| Crystal | Symmetry | Case | experimental value | Functional | Remark | Formation enthalpy [eV per atom] |
|---|---|---|---|---|---|---|
| tetragonal K<sub>2</sub>NaH<sub>2</sub>Cl | P4/mmm | - | - | r²SCAN | - | -0.88 |
| YTaGe | P4/nmm | - | - | AM05 | - | -0.64 |
| tetragonal Sc<sub>2</sub>RuCu | P4/mmm | - | - | r²SCAN | - | -0.47 |
| cubic Rb<sub>2</sub>NaYCl<sub>6</sub> | Fm-3m | - | - | r²SCAN | - | -2.42 |
| cubic TaRuP | F-43m | - | - | LAK | - | -0.59 |
| hexagonal Fe<sub>2</sub>(SeO<sub>3</sub>)<sub>3</sub> | P6<sub>3</sub>/m | - | Fe2(SeO3)3 (phase not stated): formation enthalpy -1706.2 kJ/mol (298 K) | GGA-PBEsol | - | -0.94 |
| hexagonal Ca<sub>10</sub>(O<sub>2</sub>)(PO<sub>4</sub>)<sub>6</sub> | P-6 | nonmagnetic calculation | - | r²SCAN | - | -3.08 |
| Pt4SSe7 | P3m1 | - | - | optB86b-vdW | doubtful: it includes the strain energy of another functional's geometry | -0.38 |
| rhombohedral NiGa<sub>2</sub>Sb<sub>3</sub> | R3m | - | - | r²SCAN+rVV10 | - | 0.02 |
| orthorhombic TbBS<sub>3</sub> | Pna2<sub>1</sub> | - | - | r²SCAN | - | -1.44 |
| pyrochlore La<sub>2</sub>Hf<sub>2</sub>O<sub>7</sub> | - | - | - | r²SCAN | - | -3.85 |
| tetragonal ScPd<sub>4</sub>InGa<sub>2</sub> | P4/mmm | - | - | rev-vdW-DF2 | doubtful: it includes the strain energy of another functional's geometry | -0.64 |
| orthorhombic La<sub>2</sub>Zn<sub>2</sub>Al<sub>4</sub>SiGe | Amm2 | - | - | r²SCAN | - | -0.49 |
| rhombohedral LaAgO<sub>3</sub> | R-3c | - | - | r²SCAN+rVV10 | - | -1.93 |
| hexagonal Zr<sub>3</sub>Ir<sub>2</sub>RhAl<sub>3</sub> | P-62m | - | - | PET-MAD-S 1.6 (machine-learned potential) | - | -0.99 |
| monoclinic CuIn<sub>2</sub>Se<sub>3</sub>Cl | Cm | - | - | LDA | doubtful: it includes the strain energy of another functional's geometry | -0.54 |
| orthorhombic K<sub>2</sub>SrMgSb<sub>2</sub> | Pmc2<sub>1</sub> | - | - | r²SCAN+rVV10 | - | -0.86 |
| K4RuO4 | I4/m | - | - | r²SCAN+rVV10 | - | -1.46 |
| tetragonal BeH<sub>2</sub> | I-42d | - | BeH2 (phase not stated): formation enthalpy -4.6 kcal/mol (298.15 K) | SevenNet-l3i5 (machine-learned potential) | - | -0.04 |
| HfAgSi | P-6m2 | - | - | rSCAN | doubtful: it includes the strain energy of another functional's geometry | -0.23 |
| orthorhombic ordered Ag<sub>7</sub>In<sub>0.5</sub>Ga<sub>0.5</sub> | Amm2 | - | - | r²SCAN | - | 0.00 |
| Ba4BiIr3O12 | C2/m | - | - | r²SCAN | - | -1.87 |
| CuSO4 | Pnma | - | formation enthalpy -769.86 kJ/mol (298 K) | vdW-DF3-opt2 | - | -1.14 |
| orthorhombic Rb<sub>2</sub>EuBr<sub>5</sub> | Pnma | - | - | r²SCAN+rVV10 | - | -1.98 |
| CsTa₃O₈ | Cmcm | - | - | HSE | - | -2.85 |
| LaZn2Al2 | I4/mmm | - | - | LDA | - | -0.49 |
| triclinic VSb<sub>4</sub>O<sub>12</sub> | P1 | - | - | r²SCAN+U | - | -1.64 |
| orthorhombic Nb<sub>6</sub>Mo<sub>5</sub>Ga | Immm | - | - | r²SCAN | - | -0.16 |
| monoclinic Ba<sub>2</sub>Ag<sub>2</sub>Al | C2/c | - | - | r²SCAN | - | -0.25 |
| NdCo3Ga2 | P6/mmm | - | - | r²SCAN | - | -0.26 |
| monoclinic Sc<sub>5</sub>As<sub>2</sub> | C2/c | - | - | r²SCAN | - | -0.91 |
| monoclinic Ca<sub>3</sub>NiSi<sub>3</sub> | C2/m | - | - | r²SCAN | - | -0.56 |